Sr3MgZn [Cmcm] by r²SCAN -> reflectance dip wavelength 520 nm, dip reflectivity R$_{dip}$ 48 %
Y$_2$Co$_2$Te [P6$_3$/mmc, No. 194] by r²SCAN -> reflectance dip wavelength 400 nm, dip reflectivity R$_{dip}$ 40 %
inverse perovskite La$_3$InN by r²SCAN+rVV10 -> reflectance dip wavelength 520 nm, dip reflectivity R$_{dip}$ 46 %
CrFe$_4$ [Fmmm, No. 69] by r²SCAN -> reflectance dip wavelength 450 nm, dip reflectivity R$_{dip}$ 55 %
RhRuO4 [I41md] by r²SCAN -> reflectance dip wavelength 500 nm, dip reflectivity R$_{dip}$ 25 %
Tb$_2$PtAl$_6$Si$_4$ [R-3m, No. 166] by r²SCAN -> reflectance dip wavelength 460 nm, dip reflectivity R$_{dip}$ 44 %
MgAg [Pnma, No. 62] by r²SCAN -> reflectance dip wavelength 520 nm, dip reflectivity R$_{dip}$ 63 %
Ba$_3$Zn$_3$Ga$_2$ [Cmcm, No. 63] by r²SCAN -> reflectance dip wavelength 620 nm, dip reflectivity R$_{dip}$ 43 %
ErTiSi [P4/nmm, No. 129] by r²SCAN -> reflectance dip wavelength 720 nm, dip reflectivity R$_{dip}$ 41 %
Mn2Ni3Si [P63/mmc] by r²SCAN -> reflectance dip wavelength 550 nm, dip reflectivity R$_{dip}$ 53 %
ruthenium monosilicide [C2/m, No. 12] by r²SCAN -> reflectance dip wavelength 620 nm, dip reflectivity R$_{dip}$ 41 %
Sc$_6$Cu$_5$Au [Cmmm, No. 65] by r²SCAN -> reflectance dip wavelength 480 nm, dip reflectivity R$_{dip}$ 26 %
CsPd$_2$Cl$_8$ [P2/m, No. 10] by r²SCAN+rVV10 -> reflectance dip wavelength 410 nm, dip reflectivity R$_{dip}$ 21 %
Ir$_2$VSi [P4/mmm, No. 123] by r²SCAN -> reflectance dip wavelength 470 nm, dip reflectivity R$_{dip}$ 49 %
ScHfPd$_3$ [C2/m, No. 12] by r²SCAN -> reflectance dip wavelength 510 nm, dip reflectivity R$_{dip}$ 37 %
Sr2MgPt2In3 [Cm] by r²SCAN -> reflectance dip wavelength 600 nm, dip reflectivity R$_{dip}$ 46 %
HfZrPd$_4$Al$_2$ [P-6m2, No. 187] by r²SCAN -> reflectance dip wavelength 670 nm, dip reflectivity R$_{dip}$ 30 %
Ca$_2$Ni$_4$SnSi [P-3m1, No. 164] by r²SCAN -> reflectance dip wavelength 550 nm, dip reflectivity R$_{dip}$ 43 %
SrHf$_3$As$_4$ [P6$_3$/mmc, No. 194] by r²SCAN -> reflectance dip wavelength 730 nm, dip reflectivity R$_{dip}$ 29 %
SrZnIn [C2/m, No. 12] by r²SCAN -> reflectance dip wavelength 450 nm, dip reflectivity R$_{dip}$ 52 %
Sc$_2$Ru$_5$SnB$_2$ [P4/mbm, No. 127] by r²SCAN -> reflectance dip wavelength 590 nm, dip reflectivity R$_{dip}$ 38 %
Mg2Au3Bi [P4/mmm] by r²SCAN -> reflectance dip wavelength 550 nm, dip reflectivity R$_{dip}$ 66 %
ZnSc$_4$N$_2$S [P-6m2, No. 187] by r²SCAN -> reflectance dip wavelength 580 nm, dip reflectivity R$_{dip}$ 28 %
ScZrTe4 [P2/m] by r²SCAN+rVV10 -> reflectance dip wavelength 390 nm, dip reflectivity R$_{dip}$ 25 %